Computed values

According to r2SCAN+rVV10, orthorhombic ZrTeS4 (space group Pmn21) has a m_e* of 0.54 mₑ.